Calculated properties

At the DFT (r2SCAN) level, the La-Au-Ga compound La$_{3}$Au$_{4}$Ga$_{4}$ [Immm] shows an intensity reflection coefficient at 450 nm of 45 %, an intensity reflection coefficient at 550 nm of 51 %, an intensity reflection coefficient at 633 nm of 52 % and an intensity reflection coefficient at 650 nm of 53 %. At the r2SCAN + SOC level, hole-type charge carriers in Bi$_{2}$MoO$_{6}$ (bismuth molybdenum oxide) [Cmce] (remark: The undoped crystal's own electrons and holes change the coefficient by 10 μV/K or more up to 10¹⁹ per cm³ at 600 K and up to 10²⁰ at 900 K, and the second set's often at heavier doping and lower temperature too. Those values, of which some even have their sign reversed, hang on the gap, and on giving electrons and holes the same relaxation time. r2SCAN usually makes a gap too narrow) shows a thermoelectric power at 300 K and a carrier density of 1e+18 cm⁻³ of 740 uV/K, a thermoelectric power at 300 K and a carrier density of 1e+19 cm⁻³ of 543 uV/K, a thermoelectric power at 300 K and a carrier density of 1e+20 cm⁻³ of 346 uV/K and a thermoelectric power at 300 K and a carrier density of 1e+21 cm⁻³ of 157 uV/K. According to r2SCAN + SOC, electrons in K2PtAs2 [Cmcm] (remark: The undoped crystal's own electrons and holes change the coefficient by 10 μV/K or more up to 10¹⁸ per cm³ at 300 K, up to 10²⁰ at 600 K and up to 10²⁰ at 900 K, and the second set's often at heavier doping and lower temperature too. Those values, of which some even have their sign reversed, hang on the gap, and on giving electrons and holes the same relaxation time. r2SCAN usually makes a gap too narrow. HSE06 gives these bands a gap of 0.86 eV) has a peak thermoelectric power factor per relaxation time at 300 K of 36 ×10¹⁰ W/(m K² s), a peak thermoelectric power factor per relaxation time at 600 K of 66 ×10¹⁰ W/(m K² s) and a peak thermoelectric power factor per relaxation time at 900 K of 80 ×10¹⁰ W/(m K² s). According to DFT (r2SCAN), KAuF4 [I4/mcm] has an Au–F nearest-neighbor distance of 1.93 Å and a K–F nearest-neighbor distance of 2.69 Å. At the r2SCAN+rVV10 level, Pd$_{2}$ZrSe$_{3}$ (palladium zirconium selenide) [P2$_{1}$/m] shows an ε$_{1}$ at 633 nm of 6.6 and an imaginary part of the dielectric function at 633 nm of 5.3. At the PET-MAD-S 1.6 (machine-learned potential) level, ordered BeZnTe$_{1.5}$Se$_{0.5}$ [C2] shows a cell volume per atom of 23.9 A^3/atom. According to DFT (r2SCAN), the Zr-Fe-Ru compound Zr$_{3}$FeRu$_{2}$ [P4/mmm] has a formation energy from the elements of -0.49 eV/atom. According to hybrid DFT (HSE06), HgGe$_{2}$(BO$_{3}$)$_{2}$ [P2$_{1}$/c] has a formation energy from the elements of -1.76 eV/atom.